| Compound | Symmetry | Method | Result |
|---|---|---|---|
| C$_7$H$_{13}$N$_3$O$_3$ | No. 4 | r²SCAN+rVV10 | electron effective mass m$_e$* along the b direction 10 m_e; electron m* at 9° relative to [10$\bar{1}$] 20 m_e |
| Cs3Rb2TlBr6 | C2/m | r²SCAN+rVV10 | electron effective mass m$_e$* along the b direction 0.38 m_e; effective mass of electrons along the crystallographic c axis 0.61 m_e |
| C$_6$H$_4$N$_4$O$_3$Zn | No. 14 | r²SCAN+rVV10 | electron effective mass along a 3.1 m_e; electron effective mass m$_e$* along the b direction 8.6 m_e |
| CaIn2P2 | P63/mmc | DFT-r2SCAN | m$_e$* (∥ ab) 0.34 m_e; effective mass of electrons along the crystallographic c axis 0.22 m_e |
| K2FeSnCl6 | P-1 | r²SCAN+U+rVV10 | electron m* at 17° relative to [10$\bar{1}$] 2.1 m_e; electron m* at 22° relative to [111] 2.8 m_e; electron m* at 7° relative to [1$\bar{1}$0] 3.0 m_e |
| La$_2$MgS$_4$ | No. 122 | DFT-r2SCAN | m$_e$* (∥ ab) 1.1 m_e; effective mass of electrons along the crystallographic c axis 0.93 m_e |
| Sr$_3$In$_2$F$_{12}$ | No. 127 | DFT-r2SCAN | m$_e$* (∥ ab) 0.58 m_e; effective mass of electrons along the crystallographic c axis 0.60 m_e |
| Rb$_2$Ni$_2$TeO$_6$ | No. 12 | r²SCAN+U | effective mass of electrons at an angle of 8° to the crystallographic c axis 0.56 m_e; m$_e$* perpendicular to that axis 0.45 m_e |